r2SCAN+rVV10 gives Bi1 Ge1 Sr1 [Cmcm] an abs. cross section per particle volume (small sphere in water, 400–700 nm) of 22 μm²/μm³ and an abs. cross section per particle volume (small sphere in water, 700–1350 nm) of 5.9 μm²/μm³.

r2SCAN meta-GGA gives MgSO4·H2O [C2/c] a distance to the convex hull of 0.0 meV/atom, a cohesive energy of 4.41 eV atom⁻¹ and a mass density of 2.58 g/cm^3. In the lab, it shows a density of 2.571 g/cm³ (kieserite, X-ray).

BEEF-vdW predicts that Ga1 Ge1 Sb1 Se1 [P3m1] has a lowest ω_opt(Γ) (< 0 if imaginary) of 54.49 cm⁻¹.

DFT (PBEsol) predicts that RbLiGa2S4 [I-4] (+3% biaxial strain in the (100) plane, other dimensions held) has a lowest ω_opt(Γ) (< 0 if imaginary) of -44.68 cm⁻¹.